Simulation summary

With DFT (r2SCAN), we obtain for Ti4Ta4W3 in C2/m a bulk modulus of 186 GPa.
Calculations on Cr2Pd6Au in Fmmm with DFT (r2SCAN) yield a bulk modulus of 164 GPa.
With DFT-PBEsol, we obtain for PtBaS$_{6}$ in P$\bar{1}$ a bulk modulus of 22 GPa.
With DFT (r2SCAN), we obtain for delafossite CuScO2 in R-3m a bulk modulus of 150 GPa.
With DFT (r2SCAN), we obtain for CoRh$_{7}$ in I4/mmm a bulk modulus of 266 GPa.
Calculations on W$_{2}$NiLi$_{2}$O$_{8}$ in P$\bar{1}$ with r²SCAN+U yield a bulk modulus of 126 GPa.
Calculations on SmCuO2 in R-3m with DFT (r2SCAN) yield a bulk modulus of 123 GPa.
Calculations on CoTi$_{2}$B$_{2}$ in Cmmm with DFT (r2SCAN) yield a bulk modulus of 209 GPa.